{"formula": "Nb3 Te2", "sg": "No. 69", "xc": "r2SCAN+D3(BJ)", "lattice parameter a [angstrom]": 4.938, "lattice constant b [angstrom]": 4.941, "lattice constant c [angstrom]": 18.20, "mass density [g/cm^3]": 7.990, "average nearest-neighbour interatomic distance [angstrom]": 2.877, "average distance from Te to its 5 nearest neighbors [angstrom]": 2.895}
{"formula": "Co1 Mn3", "sg": "No. 194", "case": "at 2 GPa", "xc": "r²SCAN", "lattice parameter a [angstrom]": 4.908, "lattice constant c [angstrom]": 3.897, "mass density [g/cm^3]": 9.139, "average nearest-neighbour interatomic distance [angstrom]": 2.398, "average Co-site bond length (12 nearest neighbors) [angstrom]": 2.443}
{"formula": "Be2 Co3 Ge1", "sg": "No. 164", "xc": "r²SCAN", "R at λ = 450 nm [%]": 52, "R at λ = 550 nm [%]": 53, "R at λ = 633 nm [%]": 57, "R at λ = 650 nm [%]": 57}
{"formula": "Au2 Ca1 Ga1 Mg1", "sg": "No. 119", "xc": "r²SCAN", "electronic density of states N(EF) with SO coupling [per eV per atom]": 0.47}
{"formula": "Nb1 Zr2", "sg": "No. 129", "xc": "r²SCAN", "computed electronic band gap [eV]": 0.0}
{"formula": "CoTe2", "sg": "P63mc", "xc": "r2SCAN+rVV10", "imaginary dielectric function ε2 (interband only) at 3 eV": 11, "imaginary dielectric function ε2 (interband only) at 5 eV": 4.9}
{"formula": "Ba1 Cu1 O6 Se2", "sg": "No. 31", "xc": "r2SCAN and HSE06", "strongest infrared line wavenumber [1/cm]": 707, "highest infrared intensity among the vibrational modes [km/mol]": 628, "total integrated IR intensity [km/mol]": 4351, "highest polar longitudinal optical phonon frequency [1/cm]": 849}
{"formula": "Br6 Ca1 Sn2", "sg": "No. 12", "xc": "r2SCAN+SOC", "spin-splitting energy ΔE (VB) [meV]": 0.00, "spin-splitting coefficient αVB [eV Å]": 0.00, "CB spin splitting [meV]": 0.00, "conduction-band spin-splitting constant α [eV Å]": 0.00}
{"formula": "α-quartz silicon dioxide", "case": "hafnium-copper pair (Hf(Si)–Cu(i))", "xc": "PBE0", "pairing energy (Hf(Si)[0] + Cu(i)[+2] -> (Hf(Si)-Cu(i))[+2], energy cost of separating the pair) [eV]": 0.36, "pairing energy (Hf(Si)[0] + Cu(i)[+1] -> (Hf(Si)-Cu(i))[+1], energy cost of separating the pair) [eV]": 0.31}
{"formula": "Cs2NaPuF6", "sg": "Fm-3m", "xc": "r2SCAN+U", "electric field gradient (EFG) Vzz at cesium nuclei [×10²¹ V/m²]": 0.199, "EFG asymmetry parameter η at the Cs site": 0.00, "magnitude of the Cs quadrupole coupling constant [MHz]": 0.016, "max. NQR freq. (Cs) [MHz]": 0.004, "electric field gradient (EFG) Vzz at sodium nuclei [×10²¹ V/m²]": -0.113, "EFG asymmetry parameter η at the Na site": 0.00}
{"formula": "Cr1 Rb1 S1 Te1", "sg": "No. 8", "xc": "PBEsol", "polycrystalline shear modulus in the Voigt-Reuss-Hill approximation [GPa]": 21.36, "Young's modulus E in the Hill approximation [GPa]": 55.00, "maximum phonon frequency at Γ (simulation cell) [1/cm]": 291.9, "highest spin magnetic moment among all atomic sites [μ_B]": 2.926, "energy of mixing ΔE_mix (reference states: RbCrS2 and RbCrTe2, both in space group R3m) [meV per atom]": 56.28, "polycrystalline Poisson's ratio ν (Hill average)": 0.287}
{"formula": "MgSbO2Br", "sg": "P21/m", "xc": "HSE06", "computed minimum direct energy gap [eV]": 4.12, "computed electronic band gap Eg with SOC included [eV]": 3.70, "computed spin-orbit-corrected direct band-gap energy [eV]": 4.06}
{"formula": "Br3 Rh1 Te6", "sg": "No. 167", "case": "at 300 K", "xc": "r2SCAN+rVV10", "wavenumber below which vibrational modes carry 50% of the heat current [1/cm]": 25, "wavenumber below which vibrational modes carry 90% of the heat current [1/cm]": 96}
{"formula": "thallium iron trichloride", "sg": "No. 15", "xc": "r2SCAN+U+rVV10", "dNN(Fe–Cl) [angstrom]": 2.42, "dNN(Tl–Cl) [angstrom]": 3.30}
{"formula": "C8H3Cl2CuNO4", "sg": "No. 14", "xc": "HSE06", "computed electronic band gap [eV]": 1.9}
{"formula": "F1 Ga1 O1", "sg": "No. 92", "xc": "r²SCAN", "mass density [g/cm^3]": 5.20, "signed distance to the hull of all other phases (positive above) [meV per atom]": 14, "energy of cohesion [eV/atom]": 4.62}
{"formula": "(101) Ba1 Mg4 Zn1 surface", "sg": "No. 51", "case": "Ba termination above Mg and, on the other side, Mg termination above Ba", "xc": "r²SCAN", "averaged surface energy E_surf [J m-2]": 0.69, "mean direction-averaged surface stress (tensile positive) [N/m]": 0.5}
{"formula": "Rb2ZnGeSe4", "sg": "I-42m", "case": "-3% biaxial strain in the (100) plane, other dimensions held", "xc": "PBEsol", "static dielectric constant κ": 9}
{"formula": "hafnium trisulfide", "sg": "No. 11", "case": "iridium at the hafnium position, 25% Ir", "xc": "PBEsol", "net spin magnetic moment per cell [μ_B]": 1, "highest spin magnetic moment among all atomic sites [μ_B]": 0.401}
{"formula": "Ca3 Pd2", "sg": "No. 148", "case": "neutral palladium antisite on the calcium site (10-fold site), 30-atom cell", "xc": "PBEsol", "electronic density of states near the Fermi level (within about 0.4 eV) [states/eV per atom]": 0.437}
{"formula": "Cs2KInSb2", "sg": "Ibam", "xc": "r2SCAN+rVV10", "stiffness matrix element C11 [GPa]": 22.8, "stiffness matrix element C12 [GPa]": 10.0, "stiffness matrix element C13 [GPa]": 6.2, "stiffness matrix element C22 [GPa]": 28.4, "stiffness matrix element C23 [GPa]": 11.6, "stiffness matrix element C33 [GPa]": 34.2}
{"formula": "Cl2 F1 Y1", "sg": "No. 15", "xc": "PBEsol", "average high-frequency dielectric constant": 3.555, "long-wavelength index of refraction (isotropic average)": 1.885}
{"formula": "Fe2 Ni5", "sg": "No. 15", "xc": "r²SCAN", "modulus of elasticity in shear [GPa]": 78.9, "Young's modulus (Y) [GPa]": 209, "Poisson ratio": 0.33, "mass density [g/cm^3]": 8.79, "incompressibility K [GPa]": 199, "universal anisotropic index": 0.33}
{"formula": "β-gallium(II) sulfide", "experiment": "smallest direct gap 3.05 eV (hexagonal)", "xc": "HSEsol", "computed minimum direct energy gap [eV]": 2.94}
{"formula": "FeB-type zirconium monogermanide", "xc": "HSE06", "frequency of the lowest Γ-point optical mode (negative values denote imaginary frequencies) [1/cm]": 106.3}
{"formula": "Cs2AgBiCl6 double perovskite", "sg": "Fm-3m", "xc": "HSE06", "optical permittivity ε_opt": 3.67, "RI": 1.92, "Δn": 0.000, "R (below Eg)": 0.099, "high-frequency polarizability α∞ [Å³ per formula unit]": 34.6}
{"formula": "Zr2FeIn", "sg": "P4/mmm", "xc": "r²SCAN", "mean-field transition temperature TMF [K]": 708, "Weiss temperature [K]": 708}
{"formula": "Ca1 Ge2 Ni2", "sg": "No. 139", "xc": "r2SCAN+rVV10", "formation energy from the elements [eV/atom]": -0.6}
{"formula": "AgCd2AlS4", "sg": "I-42m", "case": "N on S's site", "xc": "r2SCAN with HSE06 band edges", "charge-state transition level (0/−1) referenced to the VBM [eV]": 0.90, "charge-state transition level (0/−1) under the CBM [eV]": 1.57}
{"formula": "Co1 Hf6 Zn2", "sg": "No. 189", "xc": "r²SCAN", "bare plasma frequency ωpl [eV]": 3.08, "√⟨v_F²⟩ [×10⁵ m/s]": 2.51, "interconnect figure of merit ρλ [×10⁻¹⁶ Ω m²]": 15.0, "smallest intraband plasma frequency [eV]": 2.22, "largest principal plasma frequency [eV]": 4.32, "best-axis ρλ [×10⁻¹⁶ Ω m²]": 9.14}
{"formula": "Y4ZrN5", "sg": "I4/m", "xc": "r²SCAN", "CIELAB lightness L*": 46, "redness (a*)": -7, "b*": -19, "C*ab": 20}
{"formula": "H6 K1 Lu1 Ru1", "sg": "No. 216", "xc": "r2SCAN+D3(BJ)-ATM", "CBM effective mass [m₀]": 0.70}